hexagonal NiZn$_2$Al$_6$ in P$\bar{6}$2m was studied in r2SCAN meta-GGA, where its density of states at the Fermi level equals 0.25 per eV per atom.
monoclinic MnFeSi$_2$O$_6$ in C2/c was studied in r2SCAN+U, where its conduction-band effective mass equals 0.59 m0.